{"formula": "AgMgBa", "sg": "P4/nmm, No. 129", "xc": "r2SCAN meta-GGA", "phonon resistivity ρph perpendicular to c at T = 300 K [μΩ-cm]": 29.63, "phonon-limited resistivity along the c axis at 300 K [μΩ-cm]": 127.1, "e-ph coupling constant": 0.686, "average distance an electron travels between collisions at 300 K [nm]": 4.952}
{"formula": "Al2CuRh", "sg": "P63mc, No. 186", "xc": "r2SCAN meta-GGA", "phonon resistivity ρph perpendicular to c at T = 300 K [μΩ-cm]": 10.22, "phonon-limited resistivity along the c axis at 300 K [μΩ-cm]": 15.16, "e-ph coupling constant": 0.386, "average distance an electron travels between collisions at 300 K [nm]": 9.313}
{"formula": "Al2Cu4HfSr", "sg": "P-6m2, No. 187", "xc": "r2SCAN meta-GGA", "phonon resistivity ρph perpendicular to c at T = 300 K [μΩ-cm]": 18.99, "phonon-limited resistivity along the c axis at 300 K [μΩ-cm]": 105.5, "e-ph coupling constant": 0.323, "average distance an electron travels between collisions at 300 K [nm]": 7.091}
{"formula": "TiNbC", "sg": "P4/nmm, No. 129", "xc": "r2SCAN meta-GGA", "remark": "doubtful", "phonon resistivity ρph perpendicular to c at T = 300 K [μΩ-cm]": 29.15}
{"formula": "GaSc3O", "sg": "P63/mmc, No. 194", "xc": "DFT (PBEsol)", "remark": "doubtful", "phonon resistivity ρph perpendicular to c at T = 300 K [μΩ-cm]": 175.7, "phonon-limited resistivity along the c axis at 300 K [μΩ-cm]": 72.97, "e-ph coupling constant": 0.586, "average distance an electron travels between collisions at 300 K [nm]": 2.200}
{"formula": "HfGaAs", "sg": "P4/nmm", "xc": "r2SCAN meta-GGA", "phonon resistivity ρph perpendicular to c at T = 300 K [μΩ-cm]": 33.87, "phonon-limited resistivity along the c axis at 300 K [μΩ-cm]": 47.73, "e-ph coupling constant": 1.187, "average distance an electron travels between collisions at 300 K [nm]": 3.182}
{"formula": "NbZrHf2N4", "sg": "P3m1, No. 156", "xc": "r2SCAN meta-GGA", "phonon resistivity ρph perpendicular to c at T = 300 K [μΩ-cm]": 145.4, "phonon-limited resistivity along the c axis at 300 K [μΩ-cm]": 25.46, "e-ph coupling constant": 0.838, "average distance an electron travels between collisions at 300 K [nm]": 3.338}
{"formula": "Rh2LaGe2", "sg": "I4/mmm, No. 139", "xc": "r2SCAN meta-GGA", "phonon resistivity ρph perpendicular to c at T = 300 K [μΩ-cm]": 34.02, "phonon-limited resistivity along the c axis at 300 K [μΩ-cm]": 12.95, "e-ph coupling constant": 0.297, "average distance an electron travels between collisions at 300 K [nm]": 8.510}
{"formula": "AgAuLaGe2", "sg": "I-4m2, No. 119", "xc": "r2SCAN meta-GGA", "phonon resistivity ρph perpendicular to c at T = 300 K [μΩ-cm]": 22.04, "phonon-limited resistivity along the c axis at 300 K [μΩ-cm]": 20.55, "e-ph coupling constant": 0.379, "average distance an electron travels between collisions at 300 K [nm]": 9.854}
{"formula": "VTiB4", "sg": "P6/mmm, No. 191", "xc": "r2SCAN meta-GGA", "phonon resistivity ρph perpendicular to c at T = 300 K [μΩ-cm]": 7.658, "phonon-limited resistivity along the c axis at 300 K [μΩ-cm]": 8.943, "e-ph coupling constant": 0.301, "average distance an electron travels between collisions at 300 K [nm]": 12.15}
{"formula": "Zr2CN", "sg": "P63/mmc, No. 194", "case": "in the unit cell of Nb2CN", "xc": "r2SCAN meta-GGA", "phonon resistivity ρph perpendicular to c at T = 300 K [μΩ-cm]": 29.95, "phonon-limited resistivity along the c axis at 300 K [μΩ-cm]": 24.99, "e-ph coupling constant": 0.657, "average distance an electron travels between collisions at 300 K [nm]": 4.534}
{"formula": "Ga3CdSc2", "sg": "P3m1, No. 156", "xc": "r2SCAN meta-GGA", "phonon resistivity ρph perpendicular to c at T = 300 K [μΩ-cm]": 38.03, "phonon-limited resistivity along the c axis at 300 K [μΩ-cm]": 154.1, "e-ph coupling constant": 0.480, "average distance an electron travels between collisions at 300 K [nm]": 4.465}